| Crystal | Symmetry | Functional | Relaxation-time-normalized electrical conductivity of the undoped crystal along its most conductive axis at 600 K [×10¹⁸ per Ω m s] | Relaxation-time-normalized electrical conductivity of the undoped crystal along its most conductive axis at 900 K [×10¹⁸ per Ω m s] | Undoped electrical conductivity normalised by relaxation time τ (second principal axis, 600 K) [×10¹⁸ per Ω m s] | Undoped electrical conductivity normalised by relaxation time τ (second principal axis, 900 K) [×10¹⁸ per Ω m s] | Intrinsic conductivity per relaxation time σ/τ at 600 K along the least conductive axis [×10¹⁸ per Ω m s] | Intrinsic conductivity per relaxation time σ/τ at 900 K along the least conductive axis [×10¹⁸ per Ω m s] |
|---|---|---|---|---|---|---|---|---|
| SrTeSe2 | Pm | HSE06+SOC | 0.0026 | 0.070 | 0.0020 | 0.048 | 0.00056 | 0.013 |